DFT results

Crystal & Space group & Method & Heat of formation [eV atom⁻¹] \\
\hline
orthorhombic Ca2 Cu3 O5 & Cmmm & r2SCAN+U & -1.79 \\